The (001) face of Ti₈Ta₂₄CuHg₇ in P4mm, no. 99 was studied in RPBE, where its H adsorption energy (RPBE) equals -0.23 eV, its OH adsorption energy (RPBE) equals -0.41 eV and its RPBE adsorption energy of H relative to that of OH equals 0.17 eV.
Within RPBE, the (100) face of LaYMn₄Si₄ in P4/mmm, no. 123 (slab: large) is found to have a H adsorption energy (RPBE) of -0.88 eV, a N adsorption energy (RPBE) of -1.47 eV and a DFT-RPBE ΔΔE_ads(H − N) of 0.593 eV.